First-principles data

## Na₃HgBi (R3m)
r2SCAN+rVV10 results
volumetric mass density: 6.05 g/cm³
decomposition energy (negative if stable): 67 meV per atom
cohesion energy: 1.69 eV per atom

## ordered Ba₀.₇₅Sr₀.₂₅TiO₃ (I4mm)
r2SCAN+rVV10 results
volumetric mass density: 5.84 g/cm³
decomposition energy (negative if stable): 5 meV per atom
cohesion energy: 6.62 eV per atom

## KCu₂GeSe₄ (I4̄2m)
r2SCAN+rVV10 results
volumetric mass density: 5.01 g/cm³
decomposition energy (negative if stable): 89 meV per atom
cohesion energy: 3.47 eV per atom
DOS at EF: 0.47 per eV per atom

## HfSi₆ (Pmma)
r²SCAN results
volumetric mass density: 4.66 g/cm³
decomposition energy (negative if stable): 236 meV per atom
cohesion energy: 4.92 eV per atom
DOS at EF: 0.28 per eV per atom

## LaYN₂ (P4/nmm), 4/4 SL
r²SCAN results
volumetric mass density: 6.345 g/cm³
mean nearest-neighbour distance: 2.449 Å
a-axis lattice constant: 3.600 Å
lattice constant c: 20.67 Å
mean bond length at the La site for 6-fold coordination: 2.621 Å
mean bond length at the Y site for 6-fold coordination: 2.497 Å

## Fe5O7 (Cm)
r2SCAN+U results
volumetric mass density: 5.54 g/cm³
decomposition energy (negative if stable): 126 meV per atom

## Al₂OSe₂ (R3̄m)
rev-vdW-DF2 results
volumetric mass density: 3.43 g/cm³
decomposition energy (negative if stable): 109 meV per atom

## melt-quenched amorphous tantalum barium oxide (Ta₀.₇₁Ba₀.₂₉O₂.₀₆₅)
r2SCAN+rVV10 results
remark: a learned potential made the glass
gravimetric density: 7.086 g/cm³
elastic modulus: 68.316 GPa
mean cationic coordination number ⟨CN⟩: 6.409
average nearest-neighbor bond length: 2.288 Å
E_form: -3.171 eV per atom

## Sr₇Cu₁₆ZnO₂₄ (Pm)
r2SCAN+U results
volumetric mass density: 5.52 g/cm³
decomposition energy (negative if stable): 53 meV per atom

## Mn₂Pd (Cmcm)
r2SCAN+rVV10 results
volumetric mass density: 8.18 g/cm³
cohesion energy: 4.13 eV per atom
DOS at EF: 0.639 per eV per atom

## Ni2MoO5 (Cc)
r2SCAN+U results
volumetric mass density: 5.65 g/cm³
decomposition energy (negative if stable): 92 meV per atom

## Pb₂TiRuO₆ (P4/mmm)
r²SCAN results
volumetric mass density: 8.885 g/cm³
mean nearest-neighbour distance: 2.124 Å
a-axis lattice constant: 3.943 Å
lattice constant c: 7.926 Å
average of the 6 shortest interatomic distances from the Ru site: 1.986 Å

## LaWO₄Cl (P2₁/c)
r²SCAN results
volumetric mass density: 5.94 g/cm³
decomposition energy (negative if stable): 205 meV per atom
cohesion energy: 6.20 eV per atom

## a-Fe-B-Nb (22 at.% B and 8 at.% Nb, balance Fe)
r²SCAN results
remark: a learned potential made the glass
specific mass: 7.43 g/cm³

## MoCd₆ (Fm3̄m)
GGA-PBEsol results
volumetric mass density: 8.732 g/cm³
mean nearest-neighbour distance: 2.959 Å
a-axis lattice constant: 8.369 Å
average of the 10 shortest interatomic distances from the Cd site: 2.959 Å

## a-Fe-B-Co (35 at.% B and 25 at.% Co, balance Fe)
r²SCAN results
remark: a learned potential made the glass
gravimetric density: 7.352 g/cm³
average coordination number: 11.755
average nearest-neighbor bond length: 2.358 Å
E_form: -0.046 eV per atom

## Cs9Sc(BO3)4 (C2)
r²SCAN results
volumetric mass density: 4.11 g/cm³
decomposition energy (negative if stable): 54 meV per atom
cohesion energy: 4.91 eV per atom

## melt-quenched amorphous Se-Ge-Sb (25 at.% Ge and 15 at.% Sb, balance Se)
r2SCAN+rVV10 results
remark: a learned potential made the glass
gravimetric density: 4.662 g/cm³
elastic modulus: 19.2 GPa
average coordination number: 2.68
average nearest-neighbor bond length: 2.483 Å
E_form: -0.183 eV per atom

## Mo4Si (Pnnm)
r²SCAN results
volumetric mass density: 9.14 g/cm³
decomposition energy (negative if stable): 168 meV per atom
cohesion energy: 5.53 eV per atom
DOS at EF: 0.61 per eV per atom

## Ag₄W₉S₁₈I₄ (C2)
r2SCAN+rVV10 results
volumetric mass density: 6.61 g/cm³
decomposition energy (negative if stable): 51 meV per atom
cohesion energy: 4.99 eV per atom

## CoSCl (C2/m)
r2SCAN+rVV10 results
volumetric mass density: 3.994 g/cm³
mean nearest-neighbour distance: 2.239 Å
a-axis lattice constant: 12.42 Å
length of lattice vector b: 3.234 Å
lattice constant c: 5.839 Å
β angle of the conventional unit cell: 116.3 degrees

## Sc₂Zr₂O₇ (Amm2)
r²SCAN results
volumetric mass density: 4.96 g/cm³
decomposition energy (negative if stable): 95 meV per atom
cohesion energy: 7.27 eV per atom

## NaTmMo₂O₈ (P4/nnc)
r²SCAN results
volumetric mass density: 5.68 g/cm³
decomposition energy (negative if stable): 25 meV per atom

## melt-quenched amorphous hafnium zirconium aluminum silicon oxide (Hf₀.₆₈Zr₀.₁₇Al₀.₁Si₀.₀₅O₁.₉₅)
r2SCAN+rVV10 results
remark: a learned potential made the glass
specific mass: 8.12 g/cm³